First-principles data

Task: estimate the G0W0 from r2SCAN result for double perovskite barium indium tantalate.
Answer: theoretical Eg,dir − Eg (G0W0, no excitonic effects) 0.00 eV